Calculated properties

MnAsS4 [C2/m] by r2SCAN+rVV10 → vibrational entropy at 50 K 9.6 J/(mol K), vibrational entropy at 100 K 37.8 J/(mol K), vibrational entropy at 200 K 102.6 J/(mol K), vibrational entropy at 298 K 152.4 J/(mol K), vibrational entropy at 600 K 250.8 J/(mol K), vibrational entropy at 1000 K 325.8 J/(mol K)
Pd3RhGe2 [Pmc21] by DFT-r2SCAN → formation energy relative to the convex hull 17 meV per atom, cohesive energy of the solid 4.75 eV per atom, DOS at E_F 0.26 per eV per atom, Sommerfeld parameter γ from the bare DOS at E_F 3.66 mJ/(mol K²), density ρ 10.66 g/cm^3
Sn4Au3RhBa2 [P-4m2] by DFT-r2SCAN → formation energy relative to the convex hull 39 meV per atom, cohesive energy of the solid 3.90 eV per atom, DOS at E_F 0.56 per eV per atom, Sommerfeld parameter γ from the bare DOS at E_F 13.2 mJ/(mol K²), density ρ 9.35 g/cm^3, SOC-corrected formation energy -0.630 eV per atom
AlLiSi [F-43m] by DFT (LDA) → isotropically averaged linear thermal expansion coefficient (TEC) at 300 K 11.19 10⁻⁶/K, Gruneisen gamma at 300 K 1.111, heat capacity C_p at 300 K 63.42 J/(mol K), S_298.15 60.06 J/(mol K)
lithium diphosphate (Li4P2O7) [P-1] by DFT-r2SCAN → vibrational entropy at 50 K 9 J/(mol K), vibrational entropy at 100 K 38 J/(mol K), vibrational entropy at 200 K 113 J/(mol K), vibrational entropy at 298 K 185 J/(mol K), vibrational entropy at 600 K 358 J/(mol K), vibrational entropy at 1000 K 508 J/(mol K)
GaAu6Ag5 [Cmmm] by DFT-r2SCAN → formation energy relative to the convex hull 27 meV per atom, cohesive energy of the solid 3.22 eV per atom, DOS at E_F 0.30 per eV per atom, Sommerfeld parameter γ from the bare DOS at E_F 8.4 mJ/(mol K²), density ρ 14.36 g/cm^3, SOC-corrected formation energy -0.073 eV per atom
ordered NbSSe0.5Te0.5 [Pm] by PBEsol+DMFT → γ_el 6.339 mJ/(mol K²)
Cd2Eu5Sb5O [Cmcm] by r2SCAN+rVV10 → formation energy relative to the convex hull 0.0 meV per atom, cohesive energy of the solid 3.75 eV per atom, DOS at E_F 0.75 per eV per atom, Sommerfeld parameter γ from the bare DOS at E_F 23.0 mJ/(mol K²), density ρ 7.39 g/cm^3, SOC-corrected formation energy -1.333 eV per atom
amorphous Zr-Nb-Ta (29 at.% Nb and 21 at.% Ta, balance Zr) by DFT-r2SCAN (remark: a learned potential made the glass; some cells are partly ordered) → electronic density of states at the Fermi energy 1.1 per eV per atom, γ_bare 3.0 ×10⁻⁴ k_B/K per atom
nickel monoboride (NiB) [Cmcm] by PBEsol+DMFT → γ_el 1.442 mJ/(mol K²)
Co4NbTi [F-43m] by PBEsol+DMFT → γ_el 36.990 mJ/(mol K²)
Ga4AgBa3 [Pmmn] by DFT-r2SCAN → formation energy relative to the convex hull 80 meV per atom, cohesive energy of the solid 2.96 eV per atom, DOS at E_F 0.33 per eV per atom, Sommerfeld parameter γ from the bare DOS at E_F 6.16 mJ/(mol K²), density ρ 5.46 g/cm^3